Zr₂FeH₅ [P4/ncc, no. 130]; r2SCAN meta-GGA; N_4d(E_F) of Zr in states/(eV·Zr atom) 0.40; N_3d(E_F) of Fe in states/(eV·Fe atom) 0.63; N_1s(E_F) of H in states/(eV·H atom) 0.011
La₂Ag₄InGa₃ [P4̄m2, no. 115]; r2SCAN meta-GGA; N_4p(E_F) of Ga in states/(eV·Ga atom) 0.71
Sr₂Rh₄Sn₃Bi [P4̄m2, no. 115]; r2SCAN meta-GGA; N_4d(E_F) of Sr in states/(eV·Sr atom) 0.42; N_4d(E_F) of Rh in states/(eV·Rh atom) 0.60; N_5s(E_F) of Sn in states/(eV·Sn atom) 0.057; N_5p(E_F) of Sn in states/(eV·Sn atom) 0.43; N_6s(E_F) of Bi in states/(eV·Bi atom) 0.054; N_6p(E_F) of Bi in states/(eV·Bi atom) 0.48
Zr₅Ga₂Si₂ [Cmce, no. 64]; r2SCAN meta-GGA; N_4d(E_F) of Zr in states/(eV·Zr atom) 0.87; N_4s(E_F) of Ga in states/(eV·Ga atom) 0.029; N_4p(E_F) of Ga in states/(eV·Ga atom) 0.31; N_3p(E_F) of Si in states/(eV·Si atom) 0.092
Ba₂Pd₆BiP [Pmmn, no. 59]; r2SCAN meta-GGA; N_5d(E_F) of Ba in states/(eV·Ba atom) 0.27; N_4d(E_F) of Pd in states/(eV·Pd atom) 0.34; N_6s(E_F) of Bi in states/(eV·Bi atom) 0.018; N_6p(E_F) of Bi in states/(eV·Bi atom) 0.42; N_3p(E_F) of P in states/(eV·P atom) 0.73
Ti2Ni9Pt [P4/mmm]; r2SCAN meta-GGA; N_3d(E_F) of Ti in states/(eV·Ti atom) 0.31; N_3d(E_F) of Ni in states/(eV·Ni atom) 0.84; N_5d(E_F) of Pt in states/(eV·Pt atom) 1.07
V5Pd [Cmmm]; r2SCAN meta-GGA; N_3d(E_F) of V in states/(eV·V atom) 0.81; N_4d(E_F) of Pd in states/(eV·Pd atom) 0.27
LaBiRu₂O₇ [Imma, no. 74]; r2SCAN meta-GGA; N_5d(E_F) of La in states/(eV·La atom) 0.013; N_4f(E_F) of La in states/(eV·La atom) 0.006; N_6s(E_F) of Bi in states/(eV·Bi atom) 0.023; N_6p(E_F) of Bi in states/(eV·Bi atom) 0.080; N_4d(E_F) of Ru in states/(eV·Ru atom) 0.73; N_2p(E_F) of O in states/(eV·O atom) 0.075
Zr₂Be₂Al [P4/mbm, no. 127]; r2SCAN meta-GGA; N_4d(E_F) of Zr in states/(eV·Zr atom) 0.80; N_3p(E_F) of Al in states/(eV·Al atom) 0.13
Ti₂V₂Ga [C2/m, no. 12]; r2SCAN meta-GGA; N_3d(E_F) of Ti in states/(eV·Ti atom) 0.73; N_3d(E_F) of V in states/(eV·V atom) 0.59; N_4s(E_F) of Ga in states/(eV·Ga atom) 0.022; N_4p(E_F) of Ga in states/(eV·Ga atom) 0.15
Y₂Ni₂B₂CN [P4mm, no. 99]; r2SCAN meta-GGA; N_4d(E_F) of Y in states/(eV·Y atom) 0.41; N_3d(E_F) of Ni in states/(eV·Ni atom) 0.58; N_2p(E_F) of B in states/(eV·B atom) 0.22; N_2p(E_F) of C in states/(eV·C atom) 0.17; N_2p(E_F) of N in states/(eV·N atom) 0.10
Cu5In [P-62m]; r2SCAN meta-GGA; N_3d(E_F) of Cu in states/(eV·Cu atom) 0.088; N_5s(E_F) of In in states/(eV·In atom) 0.083; N_5p(E_F) of In in states/(eV·In atom) 0.45